Computed values

1. Sr2Cu2US5 (C2/m, no. 12): r2SCAN ⟨V_Bader⟩(Sr) 18.7 Å³, ⟨V_Bader⟩(Cu) 13.2 Å³, ⟨V_Bader⟩(U) 19.1 Å³, ⟨V_Bader⟩(S) 27.0 Å³
2. PdPtAgGa (I4/mmm, no. 139), (001) biaxial strain, ε = -1%: r2SCAN+D3(BJ)+SOC electronic DOS in a window of about ±0.2 eV centered on the Fermi energy 0.245 states/eV per atom, strain energy 1.620 meV atom⁻¹, ⟨σ∥⟩ (tension positive) -1.710 GPa
3. FeZn3 (P63/mmc, no. 194): r2SCAN 400–700 nm absorption cross section per volume of a sphere in water in the small-particle limit 13 μm²/μm³, 700–1350 nm absorption cross section per volume of a sphere in water in the small-particle limit 4.6 μm²/μm³
4. TbCrO4 (I4122, no. 98): r2SCAN+U m*_DOS (electrons) 6.0 mₑ, 300 K effective density of conduction-band states NC 3.7e+20 cm⁻³, CB1–CB2 separation within the CBM spin channel 0.21 eV, opposite-spin CB edge relative to the overall CB minimum 0.65 eV, mh 6.0 mₑ, mh* (DOS) 8.9 mₑ
5. RbCdSbF6 (P3, no. 143): r2SCAN energy above the convex hull 94 meV atom⁻¹, crystal binding energy relative to isolated atoms 3.63 eV/atom, volumetric mass density 4.71 g/cm³, formation energy per atom including spin-orbit coupling -2.557 eV/atom
6. NiP (Pbca), holes: r2SCAN with spin–orbit coupling (remark: The undoped crystal's own electrons and holes change the coefficient by 10 μV/K or more up to 10²¹ per cm³ at 300 K, up to 10²¹ at 600 K and up to 10²¹ at 900 K, and the second set's often at heavier doping and lower temperature too. Those values, of which some even have their sign reversed, hang on the overlap, and on giving electrons and holes the same relaxation time. r2SCAN can close a real gap. HSE06 gives these bands no gap) Seebeck coefficient at 600 K and a carrier concentration of 1e+18 cm⁻³ -9 μV K⁻¹, Seebeck coefficient at 600 K and a carrier concentration of 1e+19 cm⁻³ -9 μV K⁻¹, Seebeck coefficient at 600 K and a carrier concentration of 1e+20 cm⁻³ -8 μV K⁻¹, Seebeck coefficient at 600 K and a carrier concentration of 1e+21 cm⁻³ -3 μV K⁻¹
7. FrAs4O6Cl (P6/mmm), at 300 K: r2SCAN+rVV10 force from third-order IFCs as % of that from second-order IFCs at classical thermal displacements 15, four-phonon scattering as a percentage of all scattering of heat-carrying phonons 18, 100 × κC/(κP + κC) 9
8. Co2ZrSn (P63/mmc, no. 194): r2SCAN electronic DOS at the Fermi energy 0.48 per eV per atom
9. ordered Si0.5Ge0.5 (P-3m1, no. 164), (0001) biaxial strain, ε = +1.5%: M05 calculated minimum direct band gap 1.466 eV
10. Pt (100)/cubic SrZrO3 (100): r2SCAN+rVV10 (remark: this method failed a lab check: work of separation) work of separation W_sep 1.80 J/m^2
11. CdBi2 (Pnnm, no. 58): r2SCAN+rVV10 interband part of Im ε(ω) at a photon energy of 3 eV 14, interband part of Im ε(ω) at a photon energy of 5 eV 5.4
12. Ga2AlSb3 (Pmm2, no. 25), neutral antisite Al on the Ga sublattice (Al(Ga)) (site 2 of 3), 24-site supercell, all Δμ = 0 relative to the elemental phases: r2SCAN+D3(BJ) (remark: doubtful: it includes the strain energy of another functional's geometry) formation enthalpy -0.04 eV
13. CaPdPtGa5 (Imm2, no. 44): r2SCAN PDOS(EF) of calcium 3d orbitals per eV per atom of Ca 0.18, PDOS(EF) of palladium 4d orbitals per eV per atom of Pd 0.15, PDOS(EF) of platinum 5d orbitals per eV per atom of Pt 0.19, PDOS(EF) of gallium 4s orbitals per eV per atom of Ga 0.043, PDOS(EF) of gallium 4p orbitals per eV per atom of Ga 0.23
14. LaPtF7 (P21/c, no. 14): r2SCAN cell volume per atom 15.8 Å^3/atom
15. Ta2Te3 (20-1)/Nb (110): r2SCAN+rVV10 work of separation W_sep 1.57 J/m^2, shortest interfacial contact distance 2.68 Å, work function difference (Ta2Te3 minus Nb) 0.21 eV
16. GaPO3S (P1, no. 1), at T = 600 K: r2SCAN median group velocity of heat-carrying phonons 3.0 km s⁻¹
17. MgZr2Nb (P4/mmm): r2SCAN calculated Eg 0.00 eV
18. Sc4GaC2Bi(11-20) slab (P-6m2, no. 187), thickness t = 8.4 Å: PBEsol electronic DOS in a window of about ±0.2 eV centered on the Fermi energy 0.388 states/eV per atom
19. cubic Laves phase YCo2 (Fd-3m): mBEEF magnetic moment per atom 0.60 μ_B/atom [experiment: YCo2 (amorphous): saturation moment per atom 1.07 μB (per Co atom, extrapolated to 0 K)]
20. HfAu4Ga (Cmmm, no. 65): r2SCAN N(EF) including spin-orbit coupling 0.21 per eV per atom
21. OsBr2Cl6 (P21/c, no. 14): r2SCAN+rVV10 shortest Os–Cl bond length 2.27 Å, shortest Br–Cl bond length 2.41 Å
22. MgZrIrPt (I-4m2, no. 119): r2SCAN unscreened Drude plasma energy 4.97 eV, unscreened plasma energy (minimum over polarisation directions) 2.22 eV, energy of the lowest-lying plasmon 13.67 eV, −ε1/ε2 at 633 nm 0.19, solar absorptivity of the opaque material 39 %, visible light transmittance of a 10 nm film 27 %
23. RuP4 (C2221): r2SCAN bulk elastic modulus 158 GPa
24. NaAu(IO3)4 (P1, no. 1), antisite Na on the Au sublattice (Na(Au)): r2SCAN with HSE06 band edges (remark: further charges may be stable) (2-/0) charge transition level above the VBM 1.95 eV, (2-/0) charge transition level below the CBM 1.64 eV
25. SrPb2F6 (Immm, no. 71): PBEsol cell volume per atom 16.7 Å^3/atom
26. Hf2PtAl3 (P63/mmc, no. 194): r2SCAN calculated E_gap with SO coupling 0.00 eV
27. BaLaAl2Ge2 (P-3m1): r2SCAN unscreened Drude plasma energy 3.13 eV, unscreened plasma energy (minimum over polarisation directions) 2.40 eV, energy of the lowest-lying plasmon 12.19 eV, solar absorptivity of the opaque material 53 %, visible light transmittance of a 10 nm film 29 %, spectral width of the hyperbolic regime 0.00 eV
28. β-NaBH4 (P42/nmc, no. 137), Ca substitutional on Na (Ca(Na)), host decomposition products as atomic reservoirs: r2SCAN with HSE06 band edges defect formation energy at the valence band maximum (q = +1) -3.70 eV, defect formation energy at the valence band maximum (q = 0) 2.74 eV, defect formation energy at the valence band maximum (q = -1) 9.91 eV
29. Na2ZnGe2S6 (Cc, no. 9): r2SCAN elastic tensor component C11 35.5 GPa, elastic tensor component C12 21.3 GPa, elastic tensor component C13 12.7 GPa, elastic tensor component C22 52.9 GPa, elastic tensor component C23 14.9 GPa, elastic tensor component C33 58.7 GPa
30. AgNiCl4 (P2/m, no. 10): r2SCAN+U+rVV10 hole mass 2° off the c-axis 0.75 mₑ, hole effective mass along [010] 2.4 mₑ, valence-band hole effective mass at an angle of 2° to the reciprocal axis a* 12 mₑ
31. GeS2 (P3121): HISS (remark: without LO-TO splitting) highest phonon wavenumber at q = 0 (without LO–TO splitting) 442 cm⁻¹
32. TlBr3 (R-3, no. 148): r2SCAN+rVV10 energy above the convex hull 0.0 meV atom⁻¹, crystal binding energy relative to isolated atoms 2.28 eV/atom, volumetric mass density 5.76 g/cm³, formation energy per atom including spin-orbit coupling -0.561 eV/atom [experiment: TlBr3 (phase not stated): formation enthalpy -59 kcal/mol, or -0.64 eV/atom (298 K)]